Ti3O5(OH)2 [C2/m] / DFT (PBE) / unit cell volume (Z = 4) 578.4 Å³ / volume per atom 12.05 Å³
ordered HfTe0.5Se0.5 [P-6m2, no. 187] / AM05 / unit cell volume (4 atoms) 81.52 Å³
PdFe2 [P-3m1, no. 164] / DFT (PBEsol) / unit cell volume 38.17 Å³ / number of atoms in the cell 3
Ti2Ga [P6_3/mmc, no. 194] / optB86b-vdW / unit cell volume 94.86 Å³ / number of formula units Z 2
K2MoOBr5 [I4mm, no. 107] / r2SCAN meta-GGA / unit cell volume (18 atoms) 550.5 Å³
Ca2HgGe [Fm-3m, no. 225] / r2SCAN meta-GGA / unit cell volume 403.3 Å³ / number of atoms in the cell 16
InGa3Al3As7 [Cm, no. 8] / DFT (PBEsol) / unit cell volume (Z = 2) 658.6 Å³
chromium germanium carbide MAX phase / rVV10 / unit cell volume 92.16 Å³ / number of atoms in the cell 8